Computed values

Task: estimate the DFT (r2SCAN) result for the 193Ir Mössbauer spectrum of Ni5IrZn4 [P4/mmm].
Answer: Ir isomer shift relative to Ir metal 0.49 mm/s

Task: estimate the DFT (r2SCAN) result for ordered Ba0.5Ca0.5 [#51].
Answer: unscreened Drude plasma frequency ħω_p 1.63 eV, smallest eigenvalue of the unscreened plasma frequency tensor 1.14 eV, energy of the lowest plasmon mode 4.23 eV, spectral width of the transmission window above the plasmon 0.00 eV, localized surface plasmon resonance quality factor −ε1/ε2 at 633 nm 0.30 and absorptance averaged over the solar spectrum in the opaque limit 47 %

Q: What does hybrid DFT (HSE06) give for ilmenite-type zinc metasilicate (-1% biaxial strain in the (10-10) plane)?
A: The electron effective mass is 0.37 mₑ.

Task: estimate the DFT (r2SCAN) result for YScAg2 [#225].
Answer: number of electrons in occupied 4d states per Y atom 2.3, occupied Y 4d band centre relative to EF -2.02 eV, number of electrons in occupied 3d states per Sc atom 1.7, occupied Sc 3d band centre relative to EF -1.58 eV, number of electrons in occupied 4d states per Ag atom 9.7 and occupied Ag 4d band centre relative to EF -5.28 eV

Q: What does DFT (r2SCAN) give for CaY3Zr2N6 [C2/m]?
A: The number of electrons in occupied 4d states per Y atom is 1.5, the occupied Y 4d band centre relative to EF is -3.61 eV, the number of electrons in occupied 4d states per Zr atom is 2.2, the occupied Zr 4d band centre relative to EF is -4.01 eV, the number of electrons in occupied 2p states per N atom is 4.2 and the occupied N 2p band centre relative to EF is -3.60 eV.

Task: estimate the r²SCAN+D4 result for Ag2SiS3 [#14].
Answer: bulk modulus B 46 GPa

Task: estimate the DFT (r2SCAN) result for Ni2Pd6Te [#65] (remark: the magnetic order is undecided).
Answer: largest atom-resolved magnetic moment 1.12 μ_B, μ_0M_s 0.22 T and spin polarization ratio at the Fermi energy (absolute value) 35 %

Q: What does DFT (r2SCAN) give for Pt3Au2In8 [#65]?
A: The mean Bader charge on platinum atoms is -1.11 e, the mean Bader charge on gold atoms is -1.05 e and the mean Bader charge on indium atoms is 0.68 e.

Task: estimate the DFT (r2SCAN) result for CaB2TeO6 [#148].
Answer: magnitude of e²qQ/h at the B site 2.59 MHz, B NQR frequency ν_NQR (highest line) 1.29 MHz, Vzz(Te) 0.82 ×10²¹ V/m², Te-site field-gradient asymmetry parameter 0.00, Vzz(O) -7.10 ×10²¹ V/m² and O-site field-gradient asymmetry parameter 0.96

Q: What does r²SCAN+rVV10 with HSE06 band edges give for the ScN(100)/Si(100) interface, fit 3?
A: The Ev(ScN) - Ev(Si) is -0.240 eV and the Ec(ScN) - Ec(Si) is -0.432 eV.

Q: What does r²SCAN+rVV10 shifted to the HSE06 gap give for Cs2SiSe2S [#12]?
A: The long-wavelength index of refraction is 1.97, the optical permittivity ε_opt is 3.88, the n(589 nm) is 2.04, the long-wavelength Δn is 0.133, the refractive-index anisotropy at 589 nm is 0.165 and the Abbe number is 20.

Task: estimate the DFT (r2SCAN) result for Y3Ag2Al7 [#166].
Answer: room-temperature resistivity 21.0 micro-ohm cm

Task: estimate the DFT (r2SCAN) result for Ba2Pd4Ga3Sn [#115].
Answer: Fermi-level density of states g(EF) in the presence of SOC 0.50 per eV per atom

Q: What does DFT (r2SCAN) give for CaAg2 [#74]?
A: The Ca root mean square displacement (1D RMSD) at 298 K is 0.122 angstrom and the Ag root mean square displacement (1D RMSD) at 298 K is 0.131 angstrom.

Q: What does HSE06 + spin-orbit coupling give for electrons in KYHP3O10 [#2]?
A: The thermoelectric power (TEP) at 300 K with doping of 1e+18 per cubic centimetre is -413 μV/K, the thermoelectric power (TEP) at 300 K with doping of 1e+19 per cubic centimetre is -221 μV/K and the thermoelectric power (TEP) at 300 K with doping of 1e+20 per cubic centimetre is -71 μV/K.

Q: What does r²SCAN+rVV10 give for HfS2 [R-3m] (at 300 K)?
A: The percentage ratio of third-order to harmonic forces under classical thermal sampling is 17, the percentage of the inverse lifetime of heat-carrying phonons due to four-phonon collisions is 7 and the coherences' conductivity κC as a percentage of total lattice thermal conductivity is 1.

Q: What does DFT (r2SCAN) give for the BaIn2 (110) surface [#74] (terminated by In over Ba)?
A: The mean in-plane tensile surface stress is 0.3 N/m.

Q: What does hybrid DFT (HSE06) give for KNa2IrO4 [I-4]?
A: The calculated energy band gap is 1.45 eV.

Q: What does r²SCAN+DMFT at 600 K with no U on the anions and a fixed double counting give for V2GeN [#194] (double counting: fixed, bands: r2scan, kelvin: 600)?
A: The magnetic-ion character at the poorer band edge in DMFT, set to 0 if gapless or if a wide band determines the gap is 0.00 %.

Task: estimate the DFT (r2SCAN) result for Rb2RhTe3O12 [#166].
Answer: energy above hull (E_hull) 0.0 meV per atom, cohesive energy 3.92 eV per atom, ρ_calc 5.45 g/cc and ΔEf with SOC -1.249 eV per atom

Task: estimate the DFT (r2SCAN) result for Ta2Ru3Cd2 [#139].
Answer: ρ_calc 12.61 g/cc, formation energy with respect to competing phases 2 meV per atom, cohesive energy 5.57 eV per atom and density of states at the Fermi level 0.20 per eV per atom

Q: What does r²SCAN+rVV10 give for PbBr3 [#12]?
A: The valence-band separation Ev1 − Ev2 is 0.00 eV.

Task: estimate the DD-r²SCANH result for BiAlSb2S6 [#160].
Answer: calculated energy band gap 1.30 eV

Q: What does DFT-LDA give for Al_In in CuAl2-type AgIn2 (25% Al)?
A: The average DOS within approximately ±0.4 eV of the Fermi level is 0.383 states/eV per atom.

Task: estimate the optB88-vdW result for CsCl-type thallium chloride.
Answer: calculated energy band gap 2.13 eV
Experimentally, it has a band gap of 3.2 eV (cubic).

Q: What does DFT (PBEsol) give for HgGa4As4Te [#160]?
A: The lowest zone-center optical phonon frequency (negative if imaginary) is 15.13 cm⁻¹.

Task: estimate the r²SCAN+rVV10 result for Li(NH3)2NH2 [C2221].
Answer: E_f -0.42 eV per atom

Task: estimate the r²SCAN with HSE06 band edges result for largely disordered IrSc/a-HfSiO4, with 4.5 interfacial O atoms per nm² (remark: a learned potential made the glass; doubtful).
Answer: hole injection barrier 4.612 eV

Q: What does r²SCAN+U give for Ca2MnGeO6 [#14]?
A: The number of electrons in occupied 3d states per Mn atom is 4.8, the normalized first moment of the occupied Mn 3d projected density of states about the VBM is -3.77 eV, the number of electrons in occupied 4s states per Ge atom is 0.5, the normalized first moment of the occupied Ge 4s projected density of states about the VBM is -7.71 eV, the number of electrons in occupied 4p states per Ge atom is 0.9 and the normalized first moment of the occupied Ge 4p projected density of states about the VBM is -4.74 eV.

Q: What does DFT (r2SCAN) give for indium monoxide [#139] (at 2 GPa)?
A: The V/N is 17.9 Å³/atom.

Q: What does hybrid DFT (HSE06) give for Zr2ON2 [Pnma]?
A: The calculated smallest valence-to-conduction band separation at the same k-point is 0.73 eV, the calculated band gap with SOC is 0.73 eV and the calculated Eg^dir (with SOC) is 0.73 eV.

Q: What does DFT (r2SCAN) give for RhGe4P4 [#1]?
A: The ρλ along the worst axis is 32.6 ×10⁻¹⁶ Ω m².